First-principles data

| formula | space group | case | theory | remark | result |
|---|---|---|---|---|---|
| AlAm2TaO6 | I4/m | - | r²SCAN | - | E(VB) − E(VB−1) in the spin channel of the valence-band maximum 0.00 eV |
| TiWNi6 | Pmm2 | - | r²SCAN | - | enthalpy of formation -0.25 eV per atom |
| ordered HfSi1.25Ge0.75 | No. 8 | - | revTPSS | doubtful: it includes the strain energy of another functional's geometry | enthalpy of formation -0.66 eV per atom |
| Pt5Cd | Cmmm | - | r²SCAN | - | density of states within about 0.2 eV of the Fermi energy 0.884 states/eV per atom |
| InBr3 | No. 148 | copper interstitial (Cu_{i}), in the growth that favours it most | r2SCAN+rVV10 with HSE06 band edges | further charges may be stable | defect formation enthalpy with the Fermi energy at midgap 0.21 eV |
| HfZrSnO6 | No. 2 | - | r2SCAN+rVV10 | - | enthalpy of formation -3.18 eV per atom |
| PbInGaF6 | No. 149 | - | r2SCAN shifted to the HSE06 gap | - | E_onset (direct absorption, α = 1/μm) 4.41 eV; computed absorption onset energy minus bandgap 0.18 eV; E_onset (direct absorption, α = 10/μm) 4.43 eV; coefficient of direct absorption for 589 nm light 0.00 per μm; η_max of an ideal 0.5 μm thick solar cell (direct transitions only) 0.0 % |
| BaAl2Ga2O7 | No. 176 | at 6 GPa | r²SCAN | - | atomic volume 11.8 Å^3/atom |
| NiPt3Cu12 | No. 123 | - | r²SCAN | - | plasma energy 6.01 eV; RMS Fermi velocity 6.36 ×10⁵ m/s; ρ_0λ product 9.57 ×10⁻¹⁶ Ω m²; smallest intraband plasma frequency 5.91 eV; highest plasma frequency ω_p in any direction 6.07 eV; ρλ product along the best axis 9.48 ×10⁻¹⁶ Ω m² |
| ZrFeP | No. 62 | - | r²SCAN | - | mean local plus induced spin moment per Fe atom 2.07 μ_B |
| LiEuMo2O8 | No. 13 | - | r²SCAN | - | O 2p PDOS per atom integrated over occupied states 4.8; centroid of the occupied O 2p PDOS (E_VBM = 0) -2.39 eV |
| SrPd7 | No. 225 | - | SG4 | - | B_0 148 GPa |
| C4H10ClF2N | No. 14 | - | HSE06 | - | computed minimum direct band gap 7.30 eV; computed E_g (with SOC) 7.24 eV |
| SrMnO3 (110) surface | No. 20 | outermost layer Sr, subsurface O, from the bulk band edges | r2SCAN+U | - | surface ionization energy 5.00 eV |
| cation-ordered orthorhombic ZnTiN2 | - | - | r²SCAN | - | enthalpy of formation -1.06 eV per atom |
| spinel Sn3N4 | No. 227 | - | r²SCAN | - | average electron effective mass 0.12 mₑ |
| Ni3Zn5 | Cmmm | - | r²SCAN | - | nearest-neighbour Ni–Zn distance 2.48 angstrom; distance between nearest zinc atoms 2.53 angstrom |
| ordered Cu3Ge0.75Si0.25 | No. 123 | - | r²SCAN | - | atomic volume 12.2 Å^3/atom |
| MgZn2F6 | No. 162 | - | HSE06 | - | computed direct gap E_g,dir 7.327 eV |
| Sr5VN5 | No. 57 | - | r²SCAN | - | energy spacing of the two uppermost valence bands 0.00 eV |
| Pt2Zn | I4/mmm | - | r²SCAN | - | product of resistivity and electron mean free path along the least favourable axis 12.1 ×10⁻¹⁶ Ω m² |
| Sr3CoRu2O9 | No. 164 | - | r2SCAN+U shifted to the HSE06 gap | - | refractive index at 589 nm (E ⊥ c) 3.61; refractive index n_c at 589 nm 3.64 |
| Hg3ZnS2Se2 | Cmm2 | - | r²SCAN | - | softest optical mode frequency at q = 0 (negative if unstable) 13.51 1/cm |
| VIr3 | Pm-3m | at 600 K | r²SCAN | - | frequency at which the normalised accumulated lattice thermal conductivity reaches 50% 118 1/cm; frequency at which the normalised accumulated lattice thermal conductivity reaches 90% 199 1/cm |
| La11Pd4Ga9 | Cmmm | - | r²SCAN | - | distance between nearest gallium atoms 2.84 angstrom; nearest-neighbour Pd–Ga distance 2.85 angstrom; nearest-neighbour La–Pd distance 2.95 angstrom; nearest-neighbour La–Ga distance 3.26 angstrom |
| HfIrSn | No. 216 | - | PBEsol | - | softest optical mode frequency at q = 0 (negative if unstable) 141.4 1/cm; λ_e-ph 0.730; electronic mean free path ℓ at 300 K 2.124 nm |
| AgPbBiSe3 | No. 11 | - | r2SCAN+rVV10 | - | atomic volume 26.5 Å^3/atom |
| BaCa2Ag2 | No. 36 | - | r²SCAN | - | plasma energy 2.53 eV; RMS Fermi velocity 3.33 ×10⁵ m/s; ρ_0λ product 28.1 ×10⁻¹⁶ Ω m²; smallest intraband plasma frequency 2.27 eV; highest plasma frequency ω_p in any direction 2.66 eV; ρλ product along the best axis 25.3 ×10⁻¹⁶ Ω m² |
| ordered Cs0.5KRb0.5AuP | No. 6 | - | r²SCAN | - | atomic volume 30.9 Å^3/atom |
| YSc2N | No. 166 | - | LDA | - | computed VBM–CBM gap 0.00 eV |
| Sr2GeAsN | No. 11 | - | r²SCAN | - | shear modulus 27.2 GPa; modulus of elasticity 69.2 GPa; Poisson's ratio (μ) 0.27; theoretical density 4.74 g cm⁻³; inverse volume compressibility 50.8 GPa; universal anisotropy index (5G_V/G_R + K_V/K_R − 6) 0.77 |
| Ca2InVO6 | No. 14 | - | r²SCAN | - | avg. on-site spring constant k of Ca 122 N/m; avg. on-site spring constant k of In 281 N/m; avg. on-site spring constant k of V 334 N/m; avg. on-site spring constant k of O 179 N/m |